monoclinic Ti5O6 (space group Cc, monoclinic) was studied in r2SCAN+U (remark: the magnetic order is undecided), where its magnetic moment equals 2.00 μB per formula unit.